| formula | symmetry | theory | remark | ratio of bulk modulus to shear modulus | longitudinal sound velocity [km s⁻¹] | shear wave velocity [km s⁻¹] | Debye-averaged speed of sound [km s⁻¹] | Debye characteristic temperature [K] | minimum lattice thermal conductivity [W/(m·K)] |
|---|---|---|---|---|---|---|---|---|---|
| Sc4Sb3S | Cmmm | r²SCAN | metallic, and in good metals electrons carry most of the heat | 1.61 | 5.20 | 3.03 | 3.36 | 349 | 0.76 |
| Sr3NiPtO6 | R-3c | r²SCAN+U | - | 1.90 | 5.49 | 3.05 | 3.40 | 425 | 1.1 |
| Zr2FeAu | P4/mmm | r²SCAN | metallic, and in good metals electrons carry most of the heat | 4.79 | 4.09 | 1.65 | 1.87 | 211 | 0.59 |
| YBi2ScO6 | R3 | r²SCAN | - | 2.20 | 3.81 | 2.03 | 2.27 | 274 | 0.72 |